{"compound": "Sr3Zn3SeTeS4", "space_group": "C2, No. 5", "method": "PET-MAD-S 1.6 (machine-learned potential)", "bulk modulus [GPa]": 57}
{"compound": "SnGe3(SeO3)8", "space_group": "P-1, No. 2", "method": "r²SCAN+rVV10", "bulk modulus [GPa]": 39}
{"compound": "ScSCl", "space_group": "R3m, No. 160", "method": "rev-vdW-DF2", "bulk modulus [GPa]": 20}
{"compound": "Rh2SiSb", "space_group": "P21/m", "method": "r2SCAN", "bulk modulus [GPa]": 169}
{"compound": "HfZn3Al3", "space_group": "R-3m, No. 166", "method": "HSEsol", "bulk modulus [GPa]": 89}
{"compound": "HfFe5", "space_group": "F-43m, No. 216", "method": "PET-OMat-S (machine-learned potential)", "bulk modulus [GPa]": 160}
{"compound": "BiSbSe3", "space_group": "Pnma, No. 62", "method": "r²SCAN+rVV10", "bulk modulus [GPa]": 30}
{"compound": "Fe3Co4Si", "space_group": "I4/mmm, No. 139", "method": "r2SCAN", "bulk modulus [GPa]": 209}